* orthorhombic Sc2Ni2Ge in Immm, +3% biaxial strain in the (010) plane: r2SCAN a 4.132 Å, b lattice parameter 4.936 Å, c 7.976 Å, theoretical density 5.714 g/cm3, mean nearest-neighbour (NN) spacing 2.522 Å, shortest Ni–neighbor distance in the first coordination shell 2.351 Å